Calculated properties

crystal; symmetry; theory; net magnetic moment [μB/formula unit]
H2V2O5; C2/m; MS0; 2.00
Al7Ga; Fm-3m; DFT-r2SCAN; 0.00